Calculated properties

crystal  symmetry  case  functional  remark  result
WO(PO₄)  No. 33  -  r2SCAN+U  -  magnetic Curie temperature 33 K; T_MFA 156 K; ΘCW 156 K; bandwidth of the spin-wave dispersion 161 meV
Ta₂MnVPt₄  No. 65  -  r2SCAN  -  formation enthalpy -0.66 eV/atom
NiFe  No. 221  -  PET-OMat-S (machine-learned potential)  -  formation enthalpy 0.08 eV/atom
Li₃CrU₃S₈  No. 166  -  r2SCAN  -  net spin moment 0.73 μB per atom
Ca₄SiP₄  No. 137  -  r2SCAN shifted to the HSE06 gap  -  calculated offset of the absorption onset above the band gap 0.61 eV; direct absorption onset at α = 10 μm⁻¹ 2.36 eV; coefficient of direct absorption for 589 nm light 4.4 per μm; limiting efficiency of a 0.5-micrometre-thick solar cell based on the direct absorption spectrum 20.2 %
HfZr2Fe9  P3m1  -  r2SCAN  -  bulk elastic modulus 149 GPa
ordered Ba₀.₅Sr₀.₅As₂  No. 6  for T = 300 K  r2SCAN+rVV10  metallic, and in good metals electrons carry most of the heat; the lattice part leaves out scattering by electrons, so may be too high  intragranular κ_lat along the a axis (grain size 100 nm) 1.4 W m⁻¹ K⁻¹; b-axis lattice thermal conductivity of a single 100 nm grain 3.2 W m⁻¹ K⁻¹; intragrain lattice thermal conductivity along c for a grain size of 100 nm 0.92 W m⁻¹ K⁻¹
Tm₂Ni₂Sn  No. 127  -  r2SCAN  -  absorptive part of the interband relative permittivity at 0.5 eV 51; absorptive part of the interband relative permittivity at 0.75 eV 59; absorptive part of the interband relative permittivity at 1 eV 31; absorptive part of the interband relative permittivity at 1.25 eV 27; absorptive part of the interband relative permittivity at 1.5 eV 26; absorptive part of the interband relative permittivity at 2 eV 19
RbFeSiO4  C2  -  r2SCAN  -  net spin moment 0.00 μB per atom
AgTaO3  R3c  electrons  HSE06 with spin–orbit coupling  -  S (900 K, doping 1e+18 cm⁻³) -737 μV/K; S (900 K, doping 1e+19 cm⁻³) -538 μV/K; S (900 K, doping 1e+20 cm⁻³) -341 μV/K; S (900 K, doping 1e+21 cm⁻³) -151 μV/K
FeSi₆₄  No. 215  -  r2SCAN  -  net spin moment 0.00 μB per atom
WC-type RuB(101̄1)  -  terminated by half a layer of B over Ru  r2SCAN  -  work function 4.85 eV
SrRu2O8  I-4  -  r2SCAN  -  volumetric mass density 3.88 g cm⁻³; energy above the convex hull of competing phases 91 meV per atom; crystal binding energy relative to isolated atoms 4.65 eV/atom
V₄OF₁₁  No. 1  -  r2SCAN+U  -  effective valence band density of states (300 K) 2.2e+20 cm⁻³; ΔE to next VB (same spin) 0.09 eV
Pd₈Cu₃  No. 12  -  r2SCAN  -  calculated band gap Eg 0.00 eV
TiPdZnAl  No. 216  -  r2SCAN  -  bulk elastic modulus 146 GPa
Nb₃Ge/3C-SiC (110) Schottky contact  -  -  r2SCAN  -  interfacial energy σ 1.62 J/m^2
Ho₂Cu(SO₄)₂(TeO₃)₂  No. 2  -  r2SCAN  -  electron effective mass m* along a direction tilted 15° from the reciprocal axis a* 40 m_e
Cu₃Co  No. 166  -  LDA  -  calculated band gap Eg 0.00 eV
Mg₃RuPd₂Ga₃  No. 189  -  r2SCAN  -  colour parameter L* 80; a* (CIELAB colour) 1; b* (CIELAB color) 2; CIELAB chroma C* 2
TiCo  Pm-3m  -  BEEF-vdW  -  DOS within ~0.2 eV of EF 0.939 states/eV per atom; ⟨vF⟩ 3.369 10⁵ m/s; spin polarization ratio near the Fermi energy 47.19 %; maximum local spin moment 0.984 Bohr magnetons
La₂CoPt  No. 38  -  r2SCAN  -  T_MFA 375 K
stibnite Sb2S3  Pnma  +3% biaxial strain in the (001) plane  r2SCAN+D4  -  strain energy per atom 8.222 meV per atom; average in-plane stress (σxx + σyy)/2 (tensile > 0) 1.699 GPa
Zn2Sn2As3P  C2  -  HSE06 with spin–orbit coupling  -  undoped Seebeck coefficient at 600 K in the density-of-states scattering model -790 μV/K; undoped Seebeck coefficient at 900 K in the density-of-states scattering model -521 μV/K